Computed values

When rhombohedral NaYIn2I6 (R3) is calculated with mTASK, the directionally averaged hole effective mass (harmonic mean) is 1.551 m_e.